DFT results

Fe2S3N (space group Pm, no. 6) was studied in PBEsol+DMFT, where its γel equals 42.078 mJ/(mol K²).
Ca2Ir2Zn (space group Immm) was studied in r2SCAN, where its formation energy relative to the convex hull equals 25 meV/atom, its E_coh equals 4.47 eV per atom, its DOS at the Fermi level equals 0.44 per eV per atom, its bare Sommerfeld coefficient equals 5.15 mJ/(mol K²), its mass density equals 8.62 g cm⁻³ and its formation energy E_f calculated with spin–orbit coupling (SOC) equals -0.488 eV per atom.
Zr4NbTe4 (space group I4/m, no. 87) was studied in r2SCAN, where its formation energy relative to the convex hull equals 0.0 meV/atom, its E_coh equals 5.18 eV per atom, its DOS at the Fermi level equals 0.46 per eV per atom, its bare Sommerfeld coefficient equals 9.72 mJ/(mol K²), its mass density equals 7.18 g cm⁻³ and its formation energy E_f calculated with spin–orbit coupling (SOC) equals -0.918 eV per atom.
Within PBEsol+DMFT at 600 K with a fixed double counting, η-Mo3Mn3C (double counting: fixed, bands: pbesol, kelvin: 600) is found to have a magnetic-ion character at the poorer band edge in DMFT, set to 0 if gapless or if a wide band determines the gap of 0.00 % and an electronic heat capacity coefficient by DMFT of 30.8 mJ/(mol K²).
Within PBEsol, Hf3ZrN (space group Pm-3m) is found to have a softest optical mode frequency at q = 0 (negative if unstable) of 119.5 cm^-1, a coefficient of linear expansion at 300 K averaged over the three principal axes of 6.065 10⁻⁶/K, a thermodynamic Grüneisen parameter γth at 300 K of 1.326, a Cp (300 K) of 115.40 J/(mol K) and a S(298.15 K) of 168.50 J/(mol K).
Within r2SCAN, CaLa3Ru (space group P1, no. 1) is found to have a formation energy relative to the convex hull of 40 meV/atom, an E_coh of 4.21 eV per atom, a DOS at the Fermi level of 0.98 per eV per atom, a bare Sommerfeld coefficient of 11.50 mJ/(mol K²) and a mass density of 5.19 g cm⁻³.
Within r2SCAN, CaLa2MgRu (space group P4/mmm, no. 123) is found to have a formation energy relative to the convex hull of 85 meV/atom, an E_coh of 3.74 eV per atom, a DOS at the Fermi level of 0.73 per eV per atom, a bare Sommerfeld coefficient of 8.60 mJ/(mol K²) and a mass density of 4.56 g cm⁻³.
Within r2SCAN+rVV10, harmonic, Ca2GeS4 (space group Pnma) is found to have a highest r2SCAN phonon frequency of 439 cm^-1, an entropy of lattice vibrations at 298 K at the r2SCAN level of 202.3 J/(mol K), a largest-magnitude imaginary frequency in the r2SCAN phonon spectrum (shown as negative, 0 if none) of 0 cm^-1, a 1D u_rms(Ge) at 0 K (r2SCAN) of 0.0424 Å, an average vibrational frequency of Ge (r2SCAN) of 212 cm^-1 and a mean force constant of Ge (r2SCAN) of 268 N/m.
Within r2SCAN, MgAg2GeS4 (space group I-4, no. 82) is found to have a softest optical mode frequency at q = 0 (negative if unstable) of 29.51 cm^-1, a coefficient of linear expansion at 300 K averaged over the three principal axes of 5.648 10⁻⁶/K, a thermodynamic Grüneisen parameter γth at 300 K of 0.615, a Cp (300 K) of 181.20 J/(mol K) and a S(298.15 K) of 270.88 J/(mol K).
LaY3Sc (space group C2/c, no. 15) was studied in r2SCAN, where its formation energy relative to the convex hull equals 91 meV/atom, its E_coh equals 3.97 eV per atom, its DOS at the Fermi level equals 0.88 per eV per atom, its bare Sommerfeld coefficient equals 10.35 mJ/(mol K²) and its mass density equals 4.59 g cm⁻³.
Within r2SCAN+U, cubic Cr3B7O13Cl boracite is found to have a phonon entropy Sph(50 K) of 17 J/(mol K), a phonon entropy Sph(100 K) of 62 J/(mol K), a phonon entropy Sph(200 K) of 170 J/(mol K), a phonon entropy Sph(298 K) of 278 J/(mol K), a phonon entropy Sph(600 K) of 566 J/(mol K) and a phonon entropy Sph(1000 K) of 833 J/(mol K).
Within r2SCAN+rVV10, amorphous Si81Al19 oxynitride with 48% N (remark: a learned potential made the glass) is found to have a S_vib(300 K) of 1.38 k_B per atom and a zero-point energy (ZPE) of 106 meV/atom.
Within PBEsol+DMFT, Fe3N (space group P-6m2, no. 187) is found to have a γel of 30.740 mJ/(mol K²).
BiGa2O5 (space group Pnma, no. 62) was studied in PET-MAD, harmonic, on a structure that the potential relaxed and DFT didn't, where its upper-to-lower edge frequency ratio of the lowest phonon band gap (machine-learning potential, 1 if no gap) equals 1.03, its MLIP zero-point energy E_ZPE equals 64.2 meV/atom and its vibrational entropy at 298 K from a machine-learning potential equals 162.4 J/(mol K).
Mn3Ni (space group P63/mmc, no. 194) was studied in r2SCAN, where its constant-volume heat capacity at 50 K equals 19.2 J/(mol K), its constant-volume heat capacity at 100 K equals 57.2 J/(mol K), its constant-volume heat capacity at 200 K equals 85.6 J/(mol K), its constant-volume heat capacity at 298 K equals 92.8 J/(mol K), its constant-volume heat capacity at 600 K equals 98.0 J/(mol K) and its constant-volume heat capacity at 1000 K equals 99.2 J/(mol K).
Within r2SCAN, V3Ir4Zn (space group P4/mmm, no. 123) is found to have a formation energy relative to the convex hull of 25 meV/atom, an E_coh of 6.02 eV per atom, a DOS at the Fermi level of 0.62 per eV per atom, a bare Sommerfeld coefficient of 11.60 mJ/(mol K²), a mass density of 14.9 g cm⁻³ and a formation energy E_f calculated with spin–orbit coupling (SOC) of -0.512 eV per atom.
Within r2SCAN, La2Cu3InGe4 (space group P-4m2, no. 115) is found to have a formation energy relative to the convex hull of 41 meV/atom, an E_coh of 4.28 eV per atom, a DOS at the Fermi level of 0.16 per eV per atom, a bare Sommerfeld coefficient of 3.7 mJ/(mol K²) and a mass density of 7.47 g cm⁻³.
Within PBEsol+DMFT, ScNbW4 (space group F-43m, no. 216) is found to have a γel of 5.106 mJ/(mol K²).
Pd2Sn alloyed with Sb at 4 of 8 Sn positions was studied in r2SCAN, where its relative volume of formation equals -13.7 %, its formation enthalpy equals -0.489 eV/atom and its reaction energy for formation from competing phases equals 0.028 eV/atom.
Within r2SCAN, NbRh (space group P4/mmm) is found to have a formation energy relative to the convex hull of 0.0 meV/atom, an E_coh of 6.39 eV per atom, a DOS at the Fermi level of 0.79 per eV per atom, a bare Sommerfeld coefficient of 3.72 mJ/(mol K²) and a mass density of 10.4 g cm⁻³.
Within r2SCAN, NiGe (space group P6/mmm, no. 191) is found to have a formation energy relative to the convex hull of 95 meV/atom, an E_coh of 4.43 eV per atom, a DOS at the Fermi level of 0.59 per eV per atom, a bare Sommerfeld coefficient of 2.76 mJ/(mol K²) and a mass density of 7.84 g cm⁻³.
Within r2SCAN, Sc2PtCu2AuAl2 (space group P-4m2) is found to have a formation energy relative to the convex hull of 70 meV/atom, an E_coh of 4.73 eV per atom, a DOS at the Fermi level of 0.47 per eV per atom, a bare Sommerfeld coefficient of 8.96 mJ/(mol K²), a mass density of 8.73 g cm⁻³ and a formation energy E_f calculated with spin–orbit coupling (SOC) of -0.722 eV per atom.
amorphous Si0.415N0.585:H (25.8 at.% H, mass density 2.3 g cm⁻³) was studied in r2SCAN+rVV10 (remark: a learned potential made the glass), where its S_vib(300 K) equals 1.156 k_B per atom and its zero-point energy (ZPE) equals 153 meV/atom.
Y2Ge3N4 (space group Pma2, no. 28) was studied in PET-MAD, harmonic, at constant volume, on a structure that the potential relaxed and DFT didn't, where its harmonic phonon heat capacity at 298 K calculated with a machine-learned potential equals 176.4 J/(mol K).